First-principles data

InSe/PbI₂ heterobilayer; r2SCAN+rVV10 with HSE06 band edges (remark: this method failed a lab check: barrier for holes); ΔE_v (PbI₂ relative to InSe): -0.346 eV
CdPSe₃/ZrS₂ heterobilayer; r2SCAN+rVV10 with HSE06 band edges (remark: this method failed a lab check: barrier for holes); ΔE_v (ZrS₂ relative to CdPSe₃): -0.715 eV
WTeSe/MoSe₂ heterobilayer; r2SCAN+rVV10 with HSE06 band edges (remark: this method failed a lab check: barrier for holes); ΔE_v (MoSe₂ relative to WTeSe): -0.203 eV
Sb2Te2Se on In2Se3-tet; r2SCAN+rVV10 with HSE06 band edges (remark: this method failed a lab check: barrier for holes); ΔE_v (In₂Se₃-tet relative to Sb₂Te₂Se): -0.196 eV
HfNCl/GaGeTe heterobilayer; r2SCAN+rVV10 with HSE06 band edges (remark: this method failed a lab check: barrier for holes); ΔE_v (GaGeTe relative to HfNCl): 2.216 eV
PtTeS/PtSeTe heterobilayer; r2SCAN+rVV10 with HSE06 band edges (remark: unreliable, as it has next to no gap; this method failed a lab check: barrier for holes); ΔE_v (PtSeTe relative to PtTeS): 1.185 eV
SiH/PdSe₂ heterobilayer; r2SCAN+rVV10 with HSE06 band edges (remark: this method failed a lab check: barrier for holes); ΔE_v (PdSe₂ relative to SiH): -0.408 eV
WS2 on ZrS2; r2SCAN+rVV10 with HSE06 band edges (remark: this method failed a lab check: barrier for holes); ΔE_v (ZrS₂ relative to WS₂): -1.12 eV
BiOCl/MgAl₂S₄ heterobilayer; r2SCAN+rVV10 with HSE06 band edges (remark: this method failed a lab check: barrier for holes); ΔE_v (MgAl₂S₄ relative to BiOCl): 2.28 eV
WTeS/MoSe₂ heterobilayer; r2SCAN+rVV10 with HSE06 band edges (remark: this method failed a lab check: barrier for holes); ΔE_v (MoSe₂ relative to WTeS): 0.390 eV